Calculations on MgCd5S6 (space group Cm) with BEEF-vdW yield a volume of the unit cell of 623.8 Å³ and a number of atoms in the cell of 24. With r2SCAN+rVV10, we obtain for La2TeI2 (space group #164) a volume of the unit cell (Z = 1) of 193.5 Å³ and a volume per atom of 38.70 Å³. Calculations on Ga2NP (space group #156) with GGA-PBEsol yield a volume of the unit cell of 62.06 Å³ and a number of atoms in the cell of 4. With HSE12+SOC, we obtain for Hf2Co (space group #140) a volume of the unit cell of 215.3 Å³, a number of formula units Z of 4 and a volume per atom of 17.94 Å³. Calculations on Cs5HBrF3 (space group #8) with GGA-PBEsol yield a volume of the unit cell (Z = 2) of 625.2 Å³. With PET-MAD-S 1.6 (machine-learned potential), we obtain for WTa2Al8 (space group #12) a volume of the unit cell of 339.3 Å³ and a number of formula units Z of 2. Calculations on CsAuO2 (space group #63) with r²SCAN yield a volume of the unit cell of 395.2 Å³ and a number of atoms in the cell of 16. With GGA-PBEsol, we obtain for V6Ge2P (space group #189) a volume of the unit cell (Z = 1) of 118.0 Å³. With r²SCAN, we obtain for K3NBr6 (space group #12) a volume of the unit cell (Z = 4) of 1389 Å³. With r²SCAN, we obtain for K4CuO2I (space group #40) a volume of the unit cell (Z = 4) of 893.1 Å³ and a volume per atom of 27.91 Å³. With GGA-PBEsol, we obtain for Nb7MoC4 (space group #156) a volume of the unit cell (12 atoms) of 163.3 Å³ and a volume per atom of 13.61 Å³. Calculations on A15 Nb3Sn with SevenNet-l3i5 (machine-learned potential) yield a volume of the unit cell of 151.7 Å³, a number of formula units Z of 2 and a volume per atom of 18.96 Å³.